First-principles data

According to DFT (PBE), Li2HfWO6 [No. 146] has a volume of the conventional unit cell (hexagonal axes) of 329.0 Å³ and a number of formula units Z of 3.
According to LAK, ZrNi2Sb2 [No. 139] has a unit cell volume of 189.4 Å³ and a number of atoms in the cell of 10.
According to DFT (PBEsol), CsBe4P3 [No. 123] has a volume of the conventional unit cell of 132.4 Å³ and a number of formula units Z of 1.
At the TM level, Ta2CoSi2 [P4/mbm] shows a volume of the unit cell of 139.3 Å³ and a number of formula units Z of 2.
According to PET-OMat-S (machine-learned potential), In3Ga2N5 [No. 8] has a conventional cell volume of 284.8 Å³ and a number of atoms in the cell of 20.
According to r2SCAN meta-GGA, LiNO3 [R-3c] has a conventional cell volume (hexagonal axes) of 280.0 Å³ and a number of atoms in the cell of 30.
According to r2SCAN meta-GGA, Li3SbSe4 [No. 121] has a unit cell volume (16 atoms) of 405.3 Å³.
According to PET-OMat-S (machine-learned potential), SrCo3O4 [No. 221] has a volume of the conventional unit cell of 96.94 Å³ and a number of formula units Z of 1.